With r²SCAN+rVV10, we obtain for the Ge3Te2Se (10-10) surface (P3m1) (outermost layer GeTe, subsurface GeTe, from the bulk band edges) a conduction band minimum below the vacuum level of 4.09 eV.